Simulation summary

Ba3As2P (P-62m, hexagonal); rMS-RPBEl; calculated smallest valence-to-conduction band gap at the same k-point: 0.772 eV